First-principles data

Within r2SCAN, MoWRhCo (space group Pmmm) (2 + 2 superlattice) is found to have an average distance from Mo to its 12 nearest neighbors of 2.683 Å.